NaHClBr (Cm, #8) ((100)-plane biaxial strain: +1.5%, cell clamped out of plane) was studied in DFT-PBEsol, where its lowest zone-center optical phonon frequency (negative if imaginary) equals 68.13 cm⁻¹, its relative permittivity εr (electronic contribution, averaged over directions) equals 2.539 and its directionally averaged long-wavelength refractive index equals 1.593.